DFT results

Hf₅VSb₂ [I4/mcm, No. 140] was studied in r2SCAN, where its unscreened intraband plasma energy equals 3.19 eV, its minimum unscreened plasma energy over polarizations equals 2.38 eV, its lowest plasmon energy ħω_pl equals 18.37 eV, its αs (opaque sample) equals 46 %, its visible light transmission (VLT) through a 10 nm film equals 23 % and its hyperbolic bandwidth equals 0.00 eV.

Within r2SCAN+rVV10+SOC, SrPb₄Se₂S₃ [Immm, No. 71] is found to have a volume of 27.5 Å³ per atom.

LaNiIr [P6̄m2, No. 187] was studied in r2SCAN, where its L* (CIELAB colour) equals 80, its colour parameter a* equals 3, its color parameter b* equals -3 and its CIELAB chroma equals 4.

Within r2SCAN+U+rVV10, C₂H₆MnO₆ [P2₁/c, No. 14] is found to have an elastic modulus c44 of 13.8 GPa, an elastic modulus c55 of 12.5 GPa, an elastic modulus c66 of 14.0 GPa, an elastic modulus c15 of -7.2 GPa, an elastic modulus c25 of -3.0 GPa and an elastic modulus c35 of 0.1 GPa.

CsLaCdO₃ [P2₁/m, No. 11] was studied in r2SCAN, where its magnitude of the La quadrupole coupling constant equals 99.6 MHz, its highest La NQR frequency equals 20.6 MHz, its principal EFG component Vzz at the Cd site equals -23.5 ×10²¹ V/m² and its quadrupole asymmetry parameter for cadmium equals 0.32.

ZrGe₂N₄ [Pnma, No. 62] was studied in r2SCAN, where its heat of formation equals -0.68 eV atom⁻¹.

K3Na3VI8 [R-3m] was studied in r2SCAN+U+rVV10, where its mean local plus induced spin moment per V atom equals 3 μ_B.

Within MACE-MPA-0 (machine-learned potential), Ti₆Co₅Pd [Immm, No. 71] is found to have a heat of formation of -0.38 eV atom⁻¹.

P-3m1 MgI2(0001) on R-3m Bi2Se3(0001) was studied in r2SCAN+rVV10, where its interfacial work of separation equals 0.235 J m⁻², its minimum atom–atom distance between film and substrate equals 4.00 Å and its interfacial dipole shift equals -0.156 eV.

Within r2SCAN, H on O's site in amorphous InGaZnO4 (mean over sites) (remark: the same calculation in HSE06 failed its lab check; a learned potential made the glass; only 1 of 6 sites gave a value) is found to have a charge-state transition level (+1/-1) referenced to the VBM of 2.50 eV.

Within r2SCAN shifted to the HSE06 gap, Li₂PaUN₄ [I4̄m2, No. 119] is found to have a calculated E_onset − Eg of 0.35 eV, a direct absorption onset at α = 10 μm⁻¹ of 2.56 eV, a direct optical absorption coefficient α at λ = 589 nm of 0.00 per μm and an ideal solar cell efficiency for a 0.5 μm thick absorber with direct absorption only of 9.7 %.

A sheet of TeS2 [C2] (4 layers) was studied in rev-vdW-DF2, where its energy of cleavage equals 0.37 J m⁻².

Ti₃P [Cmcm, No. 63] was studied in PBEsol, where its heat of formation equals -0.89 eV atom⁻¹.

Within HSE06, K₂Ta₃Cl₉ [C2/m, No. 12] is found to have a calculated band-gap energy of 1.88 eV.

BaSr₂NiSi₂O₈ [P3̄m1, No. 164] was studied in PBEsol (remark: doubtful), where its mh* (harmonic average over directions) equals 3.743 m0.

Within rVV10, a 2D sheet of ZrMoTe₄ [Cm, No. 8] (layer number N = 1) is found to have an energy of cleavage of 0.49 J m⁻².